DFT results

Q: What does HSE06 hybrid DFT give for intermetallic CuSnBi [F4̄3m, no. 216]?
A: The unit cell volume (Z = 4) is 294.0 Å³ and the volume per atom is 24.50 Å³.